PW91 gives cubic perovskite CsSnI3 a unit cell volume of 249.6 Å³ and a number of formula units Z of 1.
GGA-PBEsol gives In4Sn4BiSb3 (space group P3m1, No. 156) a unit cell volume of 341.8 Å³ and a number of formula units Z of 1.
GGA-PBEsol predicts that Ga4As3P (space group P-43m) has a unit cell volume of 176.0 Å³ and a number of formula units Z of 1.
PET-OMat-S (machine-learned potential) gives La4TiPS2 (space group P2/m, No. 10) a unit cell volume (8 atoms) of 218.3 Å³.
r2SCAN+D3(BJ) gives In3Al2As2Bi3 (space group Imm2) a unit cell volume (20 atoms) of 627.8 Å³ and a volume per atom of 31.39 Å³.
r²SCAN gives SrZn2P2 (space group I4/mmm, No. 139) a unit cell volume of 200.1 Å³ and a number of atoms in the cell of 10.
GGA-PBE gives Mg2ScAlO5 (space group P63mc, No. 186) a unit cell volume of 203.2 Å³, a number of formula units Z of 2 and a volume per atom of 11.29 Å³.
r²SCAN predicts that orthorhombic LaTaO4 has a unit cell volume (Z = 4) of 328.3 Å³ and a volume per atom of 13.68 Å³.
r²SCAN predicts that Zn3HfO5 (space group Pca21, No. 29) has a unit cell volume (Z = 4) of 410.4 Å³ and a volume per atom of 11.40 Å³.
r²SCAN gives KVO3 (space group Pbcm, No. 57) a unit cell volume of 313.0 Å³ and a number of formula units Z of 4.
SevenNet-0 (machine-learned potential) gives WRh2 (space group Cmcm) a unit cell volume of 176.3 Å³, a number of atoms in the cell of 12 and a volume per atom of 14.69 Å³.
PBE+U+D3(BJ) gives ZnCdTeSe (space group Pmm2) a unit cell volume of 113.6 Å³ and a number of formula units Z of 1.
r²SCAN predicts that Hg5S2Te3 (space group I-4m2) has a unit cell volume (20 atoms) of 632.8 Å³.
rev-vdW-DF2 predicts that Sn3GeO4 (space group C2/m) has a unit cell volume of 549.5 Å³ and a number of formula units Z of 4.
r²SCAN gives CrNiPt (space group Imm2, No. 44) a unit cell volume (Z = 2) of 77.94 Å³ and a volume per atom of 12.99 Å³.
r²SCAN predicts that Ta5Ge (space group Cmmm, No. 65) has a unit cell volume of 209.7 Å³ and a number of formula units Z of 2.